crystal	space group	functional	result
RuCoAl2	#123	GGA-PBEsol	volume 12.3 Å^3/atom
benitoite-type BaSnSi3O9	-	r2SCAN meta-GGA	mean phonon frequency ⟨ω⟩ for Ba atoms 85 1/cm; mean phonon frequency ⟨ω⟩ for Sn atoms 219 1/cm; mean phonon frequency ⟨ω⟩ for Si atoms 597 1/cm; mean phonon frequency ⟨ω⟩ for O atoms 509 1/cm